{"compound": "CdZn3O4", "space_group": "P-4m2", "method": "MACE-MPA-0 (machine-learned potential)", "unit cell volume [Å³]": 107.6, "number of formula units Z": 1}
{"compound": "PtNi", "space_group": "P2", "method": "MACE-MPA-0 (machine-learned potential)", "unit cell volume [Å³]": 108.4, "number of formula units Z": 4}
{"compound": "Cd2PCl", "space_group": "R3m", "method": "DFT (PBEsol)", "unit cell volume (hexagonal axes, Z = 3) [Å³]": 324.3}
{"compound": "VAgCuBaS4", "space_group": "C2", "method": "DFT (PBEsol)", "unit cell volume (16 atoms) [Å³]": 343.2}
{"compound": "ZnNa2KH5", "space_group": "Immm", "method": "PET-MAD-S 1.6 (machine-learned potential)", "unit cell volume (18 atoms) [Å³]": 229.2, "volume per atom [Å³]": 12.73}
{"compound": "NiLaBN", "space_group": "P4/nmm", "method": "BLYP", "unit cell volume (Z = 2) [Å³]": 110.4, "volume per atom [Å³]": 13.80}
{"compound": "MgAgY", "space_group": "P-62m", "method": "r2SCAN meta-GGA", "unit cell volume [Å³]": 210.9, "number of atoms in the cell": 9}
{"compound": "Cd6Se4TeS", "space_group": "Cm", "method": "PET-OMat-S (machine-learned potential)", "unit cell volume (Z = 2) [Å³]": 726.0}
{"compound": "MoNiGa", "space_group": "I4mm", "method": "MACE-MPA-0 (machine-learned potential)", "unit cell volume (Z = 2) [Å³]": 80.97}
{"compound": "Hf3ZrO", "space_group": "Pm-3m", "method": "r2SCAN meta-GGA", "unit cell volume [Å³]": 90.92, "number of atoms in the cell": 5, "volume per atom [Å³]": 18.18}
{"compound": "Bi2Al6Ti15As", "space_group": "Fmmm", "method": "HSE06 hybrid DFT", "unit cell volume [Å³]": 1607, "number of atoms in the cell": 96, "volume per atom [Å³]": 16.74}
{"compound": "TlCsO", "space_group": "C2/m", "method": "r²SCAN+rVV10", "unit cell volume (12 atoms) [Å³]": 329.2, "volume per atom [Å³]": 27.43}
{"compound": "Al2CuAgPd4", "space_group": "R-3m", "method": "EAM (force field)", "unit cell volume (hexagonal axes) [Å³]": 368.5, "number of atoms in the cell": 24, "volume per atom [Å³]": 15.35}
{"compound": "InAl5As6", "space_group": "P3m1", "method": "r2SCAN meta-GGA", "unit cell volume (12 atoms) [Å³]": 285.1}
{"compound": "MgY2ScC", "space_group": "P4/mmm", "method": "HSE06 hybrid DFT", "unit cell volume [Å³]": 115.0, "number of atoms in the cell": 5}
{"compound": "ZnBa2Ge", "space_group": "Amm2", "method": "DFT (PBEsol)", "unit cell volume (8 atoms) [Å³]": 259.4}